DFT results

formula, symmetry, system, theory, remark, result, measured
AuTi2Zn2, "P4/mbm, #127", -, DFT (r2SCAN), -, shortest Zn–Zn distance 2.44 angstrom; nearest-neighbour bond length d(Au–Zn) 2.59 angstrom; nearest-neighbour bond length d(Ti–Zn) 2.61 angstrom, -
Ag3BiSe6Y2, "C2/m, #12", -, DFT (r2SCAN), -, E_f -1.03 eV/atom, -
rhombohedral LAO, -, "temperature: 300, grain: 20", hybrid DFT (HSE06), -, lattice thermal conductivity along the most conductive direction at room temperature from the Boltzmann transport equation with HSE06 10.56 W/(m·K); direction-averaged LTC in the isotopically pure limit at room temperature (phonon BTE at the HSE06 level) 9.00 W/(m·K); four-phonon scattering rate normalized to the total rate for heat-carrying phonons at room temperature (BTE at the HSE06 level) 11.0 %; cutoff MFP giving half of the total lattice thermal conductivity at room temperature by the BTE with the HSE06 hybrid functional 3.9 nm; κ_ph(300 K) along a from HSE06 Boltzmann transport calculations 8.21 W/(m·K); lattice thermal conductivity along the b axis at room temperature from the Boltzmann transport equation with HSE06 8.21 W/(m·K), "thermal conductivity = 0.32 W/(cm K), or 32 W/(m K) (single crystal, substrate at superconducting YBCO bolometer operating temperature)"
MnFe7, Fm-3m, -, HSE03, -, wavenumber of the lowest-lying optical phonon at the Brillouin zone centre (negative if imaginary) 109.9 cm^-1, -
ordered Ta0.75Nb0.25Fe2, "R3m, #160", -, DFT (r2SCAN), -, C11 336 GPa; C12 126 GPa; C13 119 GPa; C33 347 GPa; C44 91.1 GPa; C14 -16.0 GPa, -
ordered GaAs0.75P0.25, "P-43m, #215", -, r²SCAN shifted to the HSE06 gap, -, n_∞ 3.18; high-frequency dielectric constant 10.1; optical constant n at 589 nm 3.64; direct-transition absorption onset at α = 1 × 10⁴ cm⁻¹ 1.72 eV; computed absorption onset relative to the band gap 0.05 eV; direct-transition absorption onset at α = 10 × 10⁴ cm⁻¹ 2.84 eV, "GaAs0.75P0.25 (alloy, F-43m): refractive index = 3.52 (polycrystal, at 780 nm, 300 K, Se- or Te-doped, n~1e18 cm-3); GaAs0.75P0.25 (alloy, F-43m): electronic permittivity = 10.291 (single crystal, 300 K, infrared optical measurement)"
R-3m CuRhO2(10-14) on F-43m CdTe(110), -, -, r²SCAN+rVV10, -, minimum interfacial distance 2.16 angstrom, -
FePtRhTi, "I-4m2, #119", -, DFT (r2SCAN), -, unscreened free-electron (Drude) plasma energy 4.99 eV; minimum Drude plasma frequency over polarization directions 4.60 eV; lowest plasmon energy 11.55 eV; opaque-surface solar absorptance α_sol 41 %; light transmittance τ_v of a 10 nm layer 12 %; hyperbolic bandwidth 0.00 eV, -
C3H6BiI2NS2, "C2/c, #15", -, r²SCAN+rVV10, -, n(N 2p) per atom summed over filled states 2.8; VBM-referenced center of mass of the occupied N 2p partial DOS -5.06 eV; n(H 1s) per atom summed over filled states 0.6; VBM-referenced center of mass of the occupied H 1s partial DOS -5.22 eV; n(Bi 6s) per atom summed over filled states 2.0; VBM-referenced center of mass of the occupied Bi 6s partial DOS -9.66 eV, -
NbIr(101) deposited on AlGaN2(100) [wurtzite (11-20)], -, -, r²SCAN+rVV10, this method failed a lab check: work of separation, work of interfacial separation 2.99 J/m², -
Cu2NiY8, "C2/m, #12", -, DFT (r2SCAN), -, E_f -0.11 eV/atom, -
C8Lu, "P6/mmm, #191", -, r²SCAN+rVV10, -, atomic volume 9.9 Å³/atom, -